{"formula": "nickel carbide (Ni3C)", "sg": "R-3c", "case": "+2.4% biaxial strain in the (0001) plane, other dimensions held", "xc": "DFT-PBEsol", "softest optical mode frequency at q = 0 (negative if unstable) [cm-1]": 128.7}
{"formula": "K2NiF4-type dicalcium silicate", "case": "+2.4% uniaxial strain along [110], other dimensions held", "xc": "r2SCAN+D4", "softest optical mode frequency at q = 0 (negative if unstable) [cm-1]": 181.7, "ε_∞ (isotropic average)": 3.497, "long-wavelength refractive index n_∞ averaged over polarisation directions": 1.870, "measured": "unstrained Ca2SiO4 (larnite): refractive index = 1.715 (at 589 nm, single tabulated value)"}
{"formula": "famatinite Cu3SbS4", "case": "-1% uniaxial strain along [100]", "xc": "DFT-PBEsol", "softest optical mode frequency at q = 0 (negative if unstable) [cm-1]": 74.57}
{"formula": "H3BOF4", "sg": "P-1", "case": "at 4.5 GPa", "xc": "r2SCAN+D3(BJ)", "softest optical mode frequency at q = 0 (negative if unstable) [cm-1]": 103.9}
{"formula": "ZrV5", "sg": "Cmmm", "xc": "DFT-r2SCAN", "softest optical mode frequency at q = 0 (negative if unstable) [cm-1]": -46.91}
{"formula": "La2Pd2GeAs", "sg": "P-6m2", "case": "at 2 GPa", "xc": "DFT-r2SCAN", "softest optical mode frequency at q = 0 (negative if unstable) [cm-1]": 43.97}
{"formula": "Y2ScGaN4", "sg": "Cmmm", "xc": "DFT-PBEsol", "softest optical mode frequency at q = 0 (negative if unstable) [cm-1]": -125.3}
{"formula": "thorium nitride bromide (ThNBr)", "sg": "P4/nmm", "xc": "DFT-HSE06", "remark": "doubtful: it relaxed to a cell whose proportions differ from the given one's by over 8%", "softest optical mode frequency at q = 0 (negative if unstable) [cm-1]": 62.32}
{"formula": "TiNb5Al2C4", "sg": "P3m1", "xc": "DFT-PBEsol", "softest optical mode frequency at q = 0 (negative if unstable) [cm-1]": 66.16, "ab-plane electron-phonon resistivity at 300 K [μΩ-cm]": 30.05, "phonon-limited resistivity along the c axis at 300 K [μΩ-cm]": 142.2, "electron-phonon mass enhancement parameter λ": 0.383, "electronic mean free path ℓ at 300 K [nm]": 6.210}
{"formula": "B20 PtAl", "sg": "P213", "case": "+2.25% shear strain between [110] and [001]", "xc": "DFT-r2SCAN", "softest optical mode frequency at q = 0 (negative if unstable) [cm-1]": 97.88}
{"formula": "Zr3N2", "sg": "R-3m", "case": "at 1.5 GPa", "xc": "DFT-PBEsol", "softest optical mode frequency at q = 0 (negative if unstable) [cm-1]": 94.77}
{"formula": "Ga3InAsSb2P", "sg": "Pm", "xc": "DFT-r2SCAN", "softest optical mode frequency at q = 0 (negative if unstable) [cm-1]": 55.06}
{"formula": "Y3PdCd2", "sg": "P4/mmm", "xc": "DFT-HSE06", "softest optical mode frequency at q = 0 (negative if unstable) [cm-1]": 62.09}
{"formula": "YScAl4", "sg": "F-43m", "xc": "DFT-PBEsol", "softest optical mode frequency at q = 0 (negative if unstable) [cm-1]": 176.0}
{"formula": "barium trisulfide (BaS3)", "sg": "Aea2", "xc": "DFT-HSE06", "softest optical mode frequency at q = 0 (negative if unstable) [cm-1]": 40.18}
{"formula": "LaPt12B6", "sg": "R-3m", "xc": "DFT-PBEsol", "softest optical mode frequency at q = 0 (negative if unstable) [cm-1]": -68.87}